DFT results

Y2CoTiO6 (P21/c) was studied in r²SCAN+U, where its conventional cell volume (20 atoms) equals 227.8 Å³. Ag2BrCl2Cs (Cmcm) was studied in r2SCAN meta-GGA, where its conventional cell volume (24 atoms) equals 766.9 Å³. Within DFT (PBEsol), MoPt2Zr3 (P4/mmm) is found to have a conventional cell volume (Z = 1) of 108.1 Å³. Within PET-OMat-S (machine-learned potential), C54 titanium disilicide (Fddd) is found to have a conventional cell volume of 339.4 Å³ and a number of formula units Z of 8.